{"formula": "Hf2SnSiO8", "sg": "Pmm2", "xc": "GGA-PBE", "conventional cell volume [Å³]": 316.3, "number of formula units Z": 1, "volume per atom [Å³]": 26.36}
{"formula": "MgPt(CN)2", "sg": "R-3m", "xc": "r²SCAN", "conventional cell volume (hexagonal axes) [Å³]": 217.8, "number of atoms in the cell": 18}
{"formula": "Hf2Se", "sg": "R3m", "xc": "r²SCAN", "conventional cell volume (hexagonal axes, 9 atoms) [Å³]": 187.1}
{"formula": "Ga2Al2N3P", "sg": "Pm", "xc": "MACE-MPA-0 (machine-learned potential)", "conventional cell volume (Z = 1) [Å³]": 104.8}
{"formula": "Na5TbMo4O16", "sg": "I4_1/a", "xc": "r²SCAN", "conventional cell volume (104 atoms) [Å³]": 1473, "volume per atom [Å³]": 14.16}
{"formula": "Hg2SeTe", "sg": "I2_12_12_1", "xc": "r²SCAN", "conventional cell volume [Å³]": 1039, "number of formula units Z": 8, "volume per atom [Å³]": 32.48}
{"formula": "In11S16", "sg": "P-4m2", "xc": "r²SCAN", "conventional cell volume [Å³]": 649.1, "number of formula units Z": 1}
{"formula": "B19 MoRh", "xc": "GGA-PBEsol", "conventional cell volume [Å³]": 57.02, "number of formula units Z": 2, "volume per atom [Å³]": 14.26}
{"formula": "Ga7BAs8", "sg": "Pm", "xc": "r²SCAN", "conventional cell volume [Å³]": 342.7, "number of atoms in the cell": 16}
{"formula": "Li2AcPd3", "sg": "P6/mmm", "xc": "r²SCAN", "conventional cell volume [Å³]": 106.8, "number of formula units Z": 1}
{"formula": "L12 ZrIr3", "sg": "Pm-3m", "xc": "r²SCAN", "conventional cell volume [Å³]": 61.84, "number of formula units Z": 1, "volume per atom [Å³]": 15.46}
{"formula": "K2CuGa3Se6", "sg": "C2/c", "xc": "optB86b-vdW", "conventional cell volume [Å³]": 2526, "number of atoms in the cell": 96, "volume per atom [Å³]": 26.31}
{"formula": "Y4Ag3In", "sg": "R-3m", "xc": "r²SCAN", "conventional cell volume (hexagonal axes, 24 atoms) [Å³]": 589.9, "volume per atom [Å³]": 24.58}
{"formula": "RaSr23Zr4O32", "sg": "Cmmm", "xc": "r²SCAN", "conventional cell volume [Å³]": 2116, "number of atoms in the cell": 120}
{"formula": "Sr2CaUS6", "sg": "P2_1/c", "xc": "r2SCAN+rVV10", "conventional cell volume [Å³]": 509.6, "number of formula units Z": 2, "volume per atom [Å³]": 25.48}
{"formula": "TlScI4", "sg": "C2/m", "xc": "r2SCAN+rVV10", "conventional cell volume (12 atoms) [Å³]": 477.2}